At the MACE-MPA-0 (machine-learned potential) level, La8N2P4BiSb in Amm2 shows a highest zone-centre vibration of the computed cell of 397.3 cm⁻¹ and an energy of mixing from La4NP2Bi and La4NP2Sb in the Cmcm structure of 0.197 meV/atom.

According to DFT (LDA), AlAsO4 in No. 20 (-3% biaxial strain parallel to (001)) has an electron effective mass of 0.59 m_e.

According to DFT-HSE06, Co2PtNiSi2 in No. 115 has a computed band gap of 0.00 eV.

At the r2SCAN, against HSE06's band edges level, Pb_{Bi} in Bi2MoO6 in No. 41 shows a defect's donor level, below the conduction-band bottom of 2.12 eV, a defect's deepest level, from the nearer band edge of 1.09 eV, a defect's acceptor level, above the valence-band top of 1.09 eV, a defect's classical barrier to capture of 0.53 eV and a peak energy of the acceptor's emission of 1.38 eV.

At the DFT-r2SCAN level, the BeCd2ZnS4 (11-20) surface in No. 160 (d_slab = 3.8 Å) shows a surface ionization energy of 6.55 eV.

At the DFT-r2SCAN level, Sc4SiSe2 in Cmcm shows a magnetisation of 0.052 T and a spin polarisation at Fermi level of 15 %.

At the DFT-r2SCAN level, spodiosite-type Ca2(AsO4)Cl shows a computed least direct gap of 4.88 eV.

According to r2SCAN+rVV10, CsRbSnCl4 in I4mm has a nearest neighbours (Sn–Cl) of 2.70 Å, a nearest neighbours (Rb–Cl) of 3.19 Å and a nearest neighbours (Cs–Cl) of 3.35 Å.

At the r2SCAN+rVV10 shifted to the HSE06 gap level, Cs2KGdBr6 in Fm-3m shows a refractive index at long wavelengths of 1.66, an electronic permittivity of 2.75, a refractive index at 589 nm of 1.68, a Abbe number of 41, an onset of direct absorption at 1 per μm of 5.49 eV and a computed onset above band gap of 0.07 eV.

At the DFT-r2SCAN level, Sr2Au3ZnSn4 in No. 115 shows an interband ε2 (3 eV) of 15 and an interband ε2 (5 eV) of 5.0.

According to DFT-r2SCAN, Cr2Mn5N2 in C2/m has a mean Bader basin volume (Cr) of 13.7 Å³, a mean Bader basin volume (Mn) of 12.6 Å³ and a mean Bader basin volume (N) of 10.1 Å³.

At the r2SCAN+rVV10 shifted to the HSE06 gap level, Tl2CeBiS4 in No. 10 shows a refractive index at 589 nm (along b) of 2.86, a refractive index at 589 nm (at 32° from a) of 2.87 and a refractive index at 589 nm (at 14° from c) of 2.90.